We ran r²SCAN+U on calcium vanadium oxide (Ca2VO3) (space group P-3m1) (at 600 K) and found that its lattice thermal conductivity is 12 W/m-K, its lattice contribution to thermal conductivity in the isotopically pure limit is 12 W/m-K, its lattice thermal conductivity at a grain size of 100 nm is 8.6 W/m-K, its thermal diffusivity α (lattice only) is 3.6 mm²/s, its constant-volume heat capacity is 3.20 MJ/(m³ K) and its heat-capacity-weighted relative anharmonic linewidth (% of phonon frequency) is 2.2.
When MgWO4 (space group Pbcn) (at 600 K) is calculated with r²SCAN, the lattice thermal conductivity is 3.0 W/m-K, the lattice contribution to thermal conductivity in the isotopically pure limit is 3.0 W/m-K, the lattice thermal conductivity at a grain size of 100 nm is 2.5 W/m-K, the thermal diffusivity α (lattice only) is 0.88 mm²/s, the constant-volume heat capacity is 3.37 MJ/(m³ K) and the heat-capacity-weighted relative anharmonic linewidth (% of phonon frequency) is 4.2.
When La2N2Se (space group C2/c) (at 600 K) is calculated with r²SCAN, the lattice thermal conductivity κL in the a direction is 1.6 W/m-K, the lattice thermal conductivity along the b axis is 1.6 W/m-K and the κL,c is 1.6 W/m-K.
When Gd2SnI2 (space group P-3m1) (at 600 K) is calculated with r²SCAN+rVV10, the lattice thermal conductivity is 1.7 W/m-K, the lattice contribution to thermal conductivity in the isotopically pure limit is 1.7 W/m-K, the lattice thermal conductivity at a grain size of 100 nm is 1.3 W/m-K, the thermal diffusivity α (lattice only) is 1.4 mm²/s, the constant-volume heat capacity is 1.15 MJ/(m³ K) and the heat-capacity-weighted relative anharmonic linewidth (% of phonon frequency) is 2.0.
When Zr2N2S (space group P-3m1) (at 600 K) is calculated with r²SCAN, the lattice thermal conductivity is 7.5 W/m-K, the lattice contribution to thermal conductivity in the isotopically pure limit is 7.6 W/m-K, the lattice thermal conductivity at a grain size of 100 nm is 5.8 W/m-K, the thermal diffusivity α (lattice only) is 2.8 mm²/s, the constant-volume heat capacity is 2.65 MJ/(m³ K) and the heat-capacity-weighted relative anharmonic linewidth (% of phonon frequency) is 2.2.
We ran r²SCAN+rVV10 on Sr3TaP3O (space group Pnma) (at 300 K) and found that its lattice thermal conductivity is 4.2 W/m-K, its lattice contribution to thermal conductivity in the isotopically pure limit is 4.3 W/m-K, its lattice thermal conductivity at a grain size of 100 nm is 2.3 W/m-K, its thermal diffusivity α (lattice only) is 3.0 mm²/s, its constant-volume heat capacity is 1.42 MJ/(m³ K) and its heat-capacity-weighted relative anharmonic linewidth (% of phonon frequency) is 1.7.
We ran r²SCAN+rVV10 on Y2ZnSe4 (space group Fd-3m) (at 600 K) and found that its lattice thermal conductivity is 2.1 W/m-K, its lattice contribution to thermal conductivity in the isotopically pure limit is 2.1 W/m-K, its lattice thermal conductivity at a grain size of 100 nm is 1.4 W/m-K, its thermal diffusivity α (lattice only) is 1.3 mm²/s, its constant-volume heat capacity is 1.54 MJ/(m³ K) and its heat-capacity-weighted relative anharmonic linewidth (% of phonon frequency) is 3.7.
We ran r²SCAN on magnesium nickel chromium sulfide (Mg2NiCr3S8) (space group R-3m) (at 600 K) (remark: metallic, and in good metals electrons carry most of the heat; the lattice part leaves out scattering by electrons, so may be too high) and found that its lattice thermal conductivity κL in the a direction is 3.4 W/m-K, its lattice thermal conductivity along the b axis is 3.4 W/m-K and its κL,c is 2.3 W/m-K.
We ran r²SCAN on yttrium scandium nitride (Y2ScN3) (space group P-3m1) (at 300 K) and found that its lattice thermal conductivity κL in the a direction is 12 W/m-K, its lattice thermal conductivity along the b axis is 12 W/m-K and its κL,c is 11 W/m-K.
We ran r²SCAN on YSF (space group Pnma) (at 300 K) and found that its lattice thermal conductivity κL in the a direction is 2.6 W/m-K, its lattice thermal conductivity along the b axis is 5.8 W/m-K and its κL,c is 4.6 W/m-K.
When BeSnAsP (space group Cc) (at 600 K) is calculated with r²SCAN, the lattice thermal conductivity is 12 W/m-K, the lattice contribution to thermal conductivity in the isotopically pure limit is 12 W/m-K, the lattice thermal conductivity at a grain size of 100 nm is 5.0 W/m-K, the thermal diffusivity α (lattice only) is 6.4 mm²/s, the constant-volume heat capacity is 1.88 MJ/(m³ K) and the heat-capacity-weighted relative anharmonic linewidth (% of phonon frequency) is 1.1.
When antiperovskite Mn4N (at 300 K) is calculated with r²SCAN (remark: metallic, and in good metals electrons carry most of the heat; the lattice part leaves out scattering by electrons, so may be too high), the lattice thermal conductivity is 20 W/m-K, the lattice contribution to thermal conductivity in the isotopically pure limit is 20 W/m-K, the lattice thermal conductivity at a grain size of 100 nm is 14 W/m-K, the thermal diffusivity α (lattice only) is 7.2 mm²/s, the constant-volume heat capacity is 2.83 MJ/(m³ K) and the heat-capacity-weighted relative anharmonic linewidth (% of phonon frequency) is 0.40.
When calcium copper ruthenium oxide (Ca2CuRuO6) (space group P21/c) (at 600 K) is calculated with r²SCAN, the lattice thermal conductivity κL in the a direction is 2.4 W/m-K, the lattice thermal conductivity along the b axis is 2.4 W/m-K and the κL,c is 2.6 W/m-K.
When silver gallium aluminum sulfide (Ag2GaAlS4) (space group I-4) (at 300 K) is calculated with r²SCAN, the lattice thermal conductivity κL in the a direction is 0.99 W/m-K, the lattice thermal conductivity along the b axis is 0.99 W/m-K and the κL,c is 0.79 W/m-K.
When Ca2MgTeO6 (space group P21/c) (at 300 K) is calculated with r²SCAN, the lattice thermal conductivity is 6.3 W/m-K, the lattice contribution to thermal conductivity in the isotopically pure limit is 6.3 W/m-K, the lattice thermal conductivity at a grain size of 100 nm is 4.4 W/m-K, the thermal diffusivity α (lattice only) is 2.3 mm²/s, the constant-volume heat capacity is 2.70 MJ/(m³ K) and the heat-capacity-weighted relative anharmonic linewidth (% of phonon frequency) is 1.8.
We ran r²SCAN on lithium hafnium fluoride (Li2HfF6) (space group P-31m) (at 300 K) and found that its lattice thermal conductivity is 3.3 W/m-K, its lattice contribution to thermal conductivity in the isotopically pure limit is 3.3 W/m-K, its lattice thermal conductivity at a grain size of 100 nm is 2.8 W/m-K, its thermal diffusivity α (lattice only) is 1.1 mm²/s, its constant-volume heat capacity is 3.16 MJ/(m³ K) and its heat-capacity-weighted relative anharmonic linewidth (% of phonon frequency) is 5.0.
When Ba6TeSe2S3 (space group C2/m) (at 300 K) is calculated with r²SCAN+rVV10, the lattice thermal conductivity is 3.4 W/m-K, the lattice contribution to thermal conductivity in the isotopically pure limit is 3.4 W/m-K, the lattice thermal conductivity at a grain size of 100 nm is 2.1 W/m-K, the thermal diffusivity α (lattice only) is 3.0 mm²/s, the constant-volume heat capacity is 1.14 MJ/(m³ K) and the heat-capacity-weighted relative anharmonic linewidth (% of phonon frequency) is 1.9.
When barium germanide (Ba2Ge) (space group Pnma) (at 600 K) is calculated with r²SCAN, the lattice thermal conductivity is 0.47 W/m-K, the lattice contribution to thermal conductivity in the isotopically pure limit is 0.47 W/m-K, the lattice thermal conductivity at a grain size of 100 nm is 0.42 W/m-K, the thermal diffusivity α (lattice only) is 0.44 mm²/s, the constant-volume heat capacity is 1.06 MJ/(m³ K) and the heat-capacity-weighted relative anharmonic linewidth (% of phonon frequency) is 7.4.
We ran r²SCAN+rVV10 on cesium rubidium tungsten sulfide (CsRbWS4) (space group P21/m) (at 300 K) and found that its lattice thermal conductivity κL in the a direction is 0.43 W/m-K, its lattice thermal conductivity along the b axis is 0.62 W/m-K and its κL,c is 0.42 W/m-K.
We ran r²SCAN+rVV10 on potassium platinum selenide (K2PtSe2) (space group Immm) (at 300 K) and found that its lattice thermal conductivity κL in the a direction is 6.2 W/m-K, its lattice thermal conductivity along the b axis is 1.7 W/m-K and its κL,c is 1.7 W/m-K.
We ran r²SCAN+rVV10 on barium calcium telluride (Ba2CaTe3) (space group P-3m1) (at 600 K) and found that its lattice thermal conductivity κL in the a direction is 1.8 W/m-K, its lattice thermal conductivity along the b axis is 1.8 W/m-K and its κL,c is 2.0 W/m-K.
When scheelite-type SrMoO4 (space group I41/a) (at 600 K) is calculated with r²SCAN, the lattice thermal conductivity is 2.0 W/m-K, the lattice contribution to thermal conductivity in the isotopically pure limit is 2.1 W/m-K, the lattice thermal conductivity at a grain size of 100 nm is 1.8 W/m-K, the thermal diffusivity α (lattice only) is 0.79 mm²/s, the constant-volume heat capacity is 2.59 MJ/(m³ K) and the heat-capacity-weighted relative anharmonic linewidth (% of phonon frequency) is 4.4.
We ran r²SCAN+rVV10 on yttrium tin selenide (Y2SnSe4) (space group C2/m) (at 300 K) and found that its lattice thermal conductivity κL in the a direction is 0.89 W/m-K, its lattice thermal conductivity along the b axis is 1.4 W/m-K and its κL,c is 0.96 W/m-K.
When ZnNiGeO4 (space group P4122) (at 600 K) is calculated with r²SCAN+U, the lattice thermal conductivity is 9.4 W/m-K, the lattice contribution to thermal conductivity in the isotopically pure limit is 9.5 W/m-K, the lattice thermal conductivity at a grain size of 100 nm is 5.5 W/m-K, the thermal diffusivity α (lattice only) is 2.5 mm²/s, the constant-volume heat capacity is 3.73 MJ/(m³ K) and the heat-capacity-weighted relative anharmonic linewidth (% of phonon frequency) is 2.6.
We ran r²SCAN on MnRh2Te2Se2 (space group C2/m) (at 600 K) (remark: metallic, and in good metals electrons carry most of the heat; the lattice part leaves out scattering by electrons, so may be too high) and found that its lattice thermal conductivity κL in the a direction is 1.1 W/m-K, its lattice thermal conductivity along the b axis is 2.3 W/m-K and its κL,c is 1.8 W/m-K.
We ran r²SCAN on defect chalcopyrite CoGa2S4 (at 600 K) and found that its lattice thermal conductivity κL in the a direction is 6.9 W/m-K, its lattice thermal conductivity along the b axis is 6.9 W/m-K and its κL,c is 9.0 W/m-K.
When Ba2ZnSb2 (space group Cmc21) (at 300 K) is calculated with r²SCAN+rVV10, the lattice thermal conductivity is 0.83 W/m-K, the lattice contribution to thermal conductivity in the isotopically pure limit is 0.83 W/m-K, the lattice thermal conductivity at a grain size of 100 nm is 0.67 W/m-K, the thermal diffusivity α (lattice only) is 0.73 mm²/s, the constant-volume heat capacity is 1.13 MJ/(m³ K) and the heat-capacity-weighted relative anharmonic linewidth (% of phonon frequency) is 4.6.
When Y2CuZnAs2O2 (space group P-4m2) (at 600 K) is calculated with r²SCAN (remark: metallic, and in good metals electrons carry most of the heat; the lattice part leaves out scattering by electrons, so may be too high), the lattice thermal conductivity κL in the a direction is 2.9 W/m-K, the lattice thermal conductivity along the b axis is 2.9 W/m-K and the κL,c is 0.70 W/m-K.
We ran r²SCAN+rVV10 on bismuth indium sulfide (BiInS3) (space group Pnma) (at 300 K) and found that its lattice thermal conductivity κL in the a direction is 1.2 W/m-K, its lattice thermal conductivity along the b axis is 2.5 W/m-K and its κL,c is 0.96 W/m-K.
We ran r²SCAN on Li2Si3O7 (space group Pbcm) (at 600 K) and found that its lattice thermal conductivity is 2.7 W/m-K, its lattice contribution to thermal conductivity in the isotopically pure limit is 2.8 W/m-K, its lattice thermal conductivity at a grain size of 100 nm is 2.6 W/m-K, its thermal diffusivity α (lattice only) is 0.92 mm²/s, its constant-volume heat capacity is 2.96 MJ/(m³ K) and its heat-capacity-weighted relative anharmonic linewidth (% of phonon frequency) is 4.9.
We ran r²SCAN+rVV10 on rubidium lanthanum cerium sulfide (Rb4LaCe3S8) (space group R-3m) (at 600 K) and found that its lattice thermal conductivity κL in the a direction is 1.9 W/m-K, its lattice thermal conductivity along the b axis is 1.9 W/m-K and its κL,c is 1.3 W/m-K.
We ran r²SCAN on post-perovskite MgGeO3 (at 300 K) and found that its lattice thermal conductivity κL in the a direction is 8.1 W/m-K, its lattice thermal conductivity along the b axis is 3.0 W/m-K and its κL,c is 5.9 W/m-K.